DFT (PBEsol) run on SrP3 (C2/m) finished: cell volume = 338.4 Å³, number of formula units Z = 4
HSE06 hybrid DFT run on monoclinic Fe2SN3 (Pm, No. 6) (remark: doubtful: it relaxed to a cell whose proportions differ from the given one's by over 8%) finished: conventional cell volume (6 atoms) = 55.45 Å³
DFT (PBEsol) run on tetragonal Pb2HfTiO6 (P4/mmm, No. 123) finished: volume of the unit cell = 129.5 Å³, number of formula units Z = 1, volume per atom = 12.95 Å³
r2SCAN meta-GGA run on monoclinic Sc7Ni3P3S5 (Pm, No. 6) finished: conventional cell volume = 621.4 Å³, number of atoms in the cell = 36, volume per atom = 17.26 Å³
r2SCAN meta-GGA run on AgBiS2 (I41/amd) finished: volume of the conventional unit cell (Z = 4) = 359.7 Å³
HSE06 hybrid DFT run on tetragonal Hg2SiTe4 (I-42m, No. 121) finished: volume of the conventional unit cell = 485.2 Å³, number of atoms in the cell = 14
MACE-MPA-0 (machine-learned potential) run on CuAu-I ordered InGaAs2 (P-4m2) finished: unit-cell volume = 107.1 Å³, number of formula units Z = 1
r2SCAN meta-GGA run on palmierite-type Ba3Nb2O8 (R-3m) finished: cell volume (hexagonal axes) = 679.7 Å³, number of atoms in the cell = 39
r2SCAN meta-GGA run on orthorhombic Ca6Ir2Ag (Immm, No. 71) finished: cell volume V (Z = 4) = 996.8 Å³
r2SCAN meta-GGA run on Sc5AuCu4 (P4/mmm) finished: volume of the unit cell = 174.5 Å³, number of atoms in the cell = 10
r2SCAN meta-GGA run on cubic V3Al2C (P4_132, No. 213) finished: volume of the unit cell = 292.6 Å³, number of formula units Z = 4, volume per atom = 12.19 Å³
r2SCAN meta-GGA run on Li3CaY12O12N4 (Im-3m) finished: unit cell volume = 857.6 Å³, number of formula units Z = 2
DFT (PBE) run on tetragonal Si2Bi2O (I4/mmm, No. 139) finished: unit cell volume (10 atoms) = 306.9 Å³
HSE06 hybrid DFT run on LuIr4Au (F-43m) finished: cell volume V = 401.3 Å³, number of atoms in the cell = 24
DFT (PBEsol) run on rhombohedral Hg3BeTe4 (R3m, No. 160) finished: conventional cell volume (hexagonal axes, Z = 3) = 753.9 Å³, volume per atom = 31.41 Å³
r²SCAN+U run on FeZrF6 (Immm) finished: conventional cell volume = 271.2 Å³, number of formula units Z = 2, volume per atom = 16.95 Å³